Computed values

## cubic As4Np3 in I-43d
r2SCAN meta-GGA results
Fermi-level DOS projected onto Np 6d orbitals (per eV per Np atom): 0.23
Fermi-level DOS projected onto Np 5f orbitals (per eV per Np atom): 0.84
Fermi-level DOS projected onto As 4s orbitals (per eV per As atom): 0.012
Fermi-level DOS projected onto As 4p orbitals (per eV per As atom): 0.39